Computed values

PBEsol on HSE06 bands gives p-type conduction in sinoite (Si₂ON₂) a drift mobility at 300 K of 11 cm²/(V s), a weighted mobility at 300 K of 47 cm²/(V s), a diffusion coefficient at 300 K of 0.28 cm²/s, a momentum relaxation time at 300 K of 16 fs, an acoustic branches share of resistance to nearest 5 percent of 35 and a conductivity mass at 300 K of 2.7 m_e.
PBEsol on HSE06 bands+SOC gives p-type conduction in Zn₄TeSe₃ (space group P4̄3m, cubic) a drift mobility at 300 K of 95 cm²/(V s), a weighted mobility at 300 K of 80 cm²/(V s), a diffusion coefficient at 300 K of 2.5 cm²/s, a momentum relaxation time at 300 K of 32 fs, an acoustic branches share of resistance to nearest 5 percent of 10 and a conductivity mass at 300 K of 0.59 m_e.
PBEsol on HSE06 bands+SOC gives electron carriers in PtS (space group P4₂/mmc, tetragonal) (remark: Along at least one direction, the mobility isn't converged) a drift mobility at 300 K of 410 cm²/(V s), a weighted mobility at 300 K of 410 cm²/(V s), a diffusion coefficient at 300 K of 11 cm²/s, a momentum relaxation time at 300 K of 83 fs, a conductivity mass at 300 K of 0.36 m_e and a density of states mass of all valleys at 300 K of 1.0 m_e.